Computed values

Q: What does r²SCAN give for Sc4AlSeS2 (#10)?
A: The unit-cell volume (Z = 1) is 155.8 Å³.

Q: What does GGA-PBEsol give for Hg5S4Se (#82)?
A: The cell volume (20 atoms) is 520.2 Å³.

Q: What does r²SCAN+U give for BiNi2BP2O10 (#11)?
A: The unit-cell volume (32 atoms) is 344.3 Å³ and the volume per atom is 10.76 Å³.

Q: What does r²SCAN give for VWGaB2 (Pmmn)?
A: The cell volume (Z = 2) is 105.8 Å³.

Task: estimate the SevenNet-0 (machine-learned potential) result for Y3ScHfZrO10 (#8).
Answer: volume of the unit cell (Z = 2) 493.8 Å³ and volume per atom 15.43 Å³

Task: estimate the r²SCAN result for BePt(CN)2 (#131).
Answer: cell volume V 134.2 Å³ and number of formula units Z 2

Q: What does SCAN give for SrAu2Sn (R-3m)?
A: The unit cell volume (hexagonal axes, Z = 3) is 302.5 Å³ and the volume per atom is 25.21 Å³.

Task: estimate the GGA-PBEsol result for strontium nickel ruthenium germanide (Sr2Ni3RuGe4) (#21) (remark: doubtful: it relaxed to a cell whose proportions differ from the given one's by over 8%).
Answer: unit cell volume 352.4 Å³ and number of atoms in the cell 20

Q: What does PET-OMat (a learned potential that was trained on PBE), at its own relaxed structure and not DFT's give for CsCl-type GdRh?
A: The unit cell volume is 41.66 Å³ and the number of formula units Z is 1.

Q: What does r²SCAN give for potassium copper protactinium selenide (KCu2PaSe4) (#12)?
A: The unit cell volume (16 atoms) is 413.1 Å³.

Q: What does LDA give for the Cu-Ag compound Cu2Ag3 (#71)?
A: The volume of the unit cell (Z = 2) is 141.3 Å³ and the volume per atom is 14.13 Å³.

Q: What does GFN1-xTB (tight binding) give for the Pd-Cu compound PdCu8 (#139)?
A: The volume of the conventional unit cell is 250.1 Å³ and the number of atoms in the cell is 18.